Al2Ga2P2BiSb (space group Pmm2) by vdW-DF3-opt1 → average volume per atom 25.2 A^3/atom
Zr5Ni4Al (space group P4/m) by PBEsol → formation energy from the elements -0.49 eV per atom
Ni2TeO6 (space group P42/mnm) by r2SCAN+U → ρλ product along the least favorable axis 89.0 ×10⁻¹⁶ Ω m², current spin polarization 100 %
Hf4C3S (space group R-3m) by r²SCAN → ρλ product along the least favorable axis 63.7 ×10⁻¹⁶ Ω m²